Computed values

r²SCAN+U run on Rb2Mn(SeO4)2·6H2O in P2_1/c, monoclinic finished: n-type DOS effective mass = 0.40 m0, effective DOS N_c (T = 300 K) = 6.4e+18 cm⁻³, energy separation to the next conduction band of the same spin = 0.58 eV, opposite-spin CB edge relative to the overall CB minimum = 0.06 eV, hole density-of-states effective mass = 10 m0, valence band effective density of states N_v at 300 K = 8.5e+20 cm⁻³
r²SCAN+rVV10 run on Rb2Cs2Sb2O5 in Cm, monoclinic finished: n-type DOS effective mass = 3.4 m0, effective DOS N_c (T = 300 K) = 1.6e+20 cm⁻³, energy separation between the two lowest conduction bands = 0.09 eV, hole effective mass = 3.9 m0, hole density-of-states effective mass = 3.7 m0, valence band effective density of states N_v at 300 K = 1.8e+20 cm⁻³
r²SCAN+rVV10 run on La2Te2S in Ibam, orthorhombic finished: n-type DOS effective mass = 0.49 m0, effective DOS N_c (T = 300 K) = 8.5e+18 cm⁻³, energy separation between the two lowest conduction bands = 0.95 eV, hole effective mass = 0.43 m0, hole density-of-states effective mass = 0.55 m0, valence band effective density of states N_v at 300 K = 1e+19 cm⁻³
r²SCAN+rVV10 run on Tl3CsBr4 in Cmmm, orthorhombic finished: n-type DOS effective mass = 0.66 m0, effective DOS N_c (T = 300 K) = 1.4e+19 cm⁻³, energy separation between the two lowest conduction bands = 0.32 eV, hole effective mass = 0.52 m0, hole density-of-states effective mass = 0.71 m0, valence band effective density of states N_v at 300 K = 1.5e+19 cm⁻³
DFT-r2SCAN run on PdRb2F4 in P4/mmm, tetragonal finished: n-type DOS effective mass = 8.7 m0, effective DOS N_c (T = 300 K) = 6.5e+20 cm⁻³, energy separation between the two lowest conduction bands = 3.15 eV, hole effective mass = 1.9 m0, hole density-of-states effective mass = 8.3 m0, valence band effective density of states N_v at 300 K = 6e+20 cm⁻³
DFT-r2SCAN run on SrCu4TiO(PO4)4 in P4212 finished: n-type DOS effective mass = 11 m0, effective DOS N_c (T = 300 K) = 8.6e+20 cm⁻³, energy separation to the next conduction band of the same spin = 0.00 eV, hole effective mass = 30 m0, hole density-of-states effective mass = 19 m0, valence band effective density of states N_v at 300 K = 2.1e+21 cm⁻³
DFT-r2SCAN run on DyNdS3 in Pnma, orthorhombic finished: n-type DOS effective mass = 0.39 m0, effective DOS N_c (T = 300 K) = 6.1e+18 cm⁻³, energy separation between the two lowest conduction bands = 0.62 eV, hole effective mass = 0.96 m0, hole density-of-states effective mass = 1.8 m0, valence band effective density of states N_v at 300 K = 6e+19 cm⁻³
r²SCAN+rVV10 run on Ba2GeSe5 in P2_1/c, monoclinic finished: n-type DOS effective mass = 1.1 m0, effective DOS N_c (T = 300 K) = 3e+19 cm⁻³, energy separation between the two lowest conduction bands = 0.00 eV, hole effective mass = 2.0 m0, hole density-of-states effective mass = 5.3 m0, valence band effective density of states N_v at 300 K = 3.1e+20 cm⁻³
r²SCAN+rVV10 run on YAgRb2Cl6 in P2_1/c, monoclinic finished: n-type DOS effective mass = 1.3 m0, effective DOS N_c (T = 300 K) = 3.7e+19 cm⁻³, energy separation between the two lowest conduction bands = 0.00 eV, hole effective mass = 1.9 m0, hole density-of-states effective mass = 7.4 m0, valence band effective density of states N_v at 300 K = 5.1e+20 cm⁻³
DFT-r2SCAN run on Chevrel-phase Mo3MgSe4 in P-1, triclinic finished: n-type DOS effective mass = 4.0 m0, effective DOS N_c (T = 300 K) = 2e+20 cm⁻³, energy separation between the two lowest conduction bands = 0.03 eV, hole effective mass = 2.0 m0, hole density-of-states effective mass = 3.7 m0, valence band effective density of states N_v at 300 K = 1.8e+20 cm⁻³
DFT-r2SCAN run on RhSi3P2 in P1 finished: n-type DOS effective mass = 0.54 m0, effective DOS N_c (T = 300 K) = 9.9e+18 cm⁻³, energy separation between the two lowest conduction bands = 0.71 eV, hole effective mass = 0.56 m0, hole density-of-states effective mass = 0.90 m0, valence band effective density of states N_v at 300 K = 2.1e+19 cm⁻³
r²SCAN+rVV10 run on Sn2AgTeS3 in R-3m, rhombohedral finished: n-type DOS effective mass = 0.52 m0, effective DOS N_c (T = 300 K) = 9.4e+18 cm⁻³, energy separation between the two lowest conduction bands = 0.00 eV, hole effective mass = 0.88 m0, hole density-of-states effective mass = 3.8 m0, valence band effective density of states N_v at 300 K = 1.9e+20 cm⁻³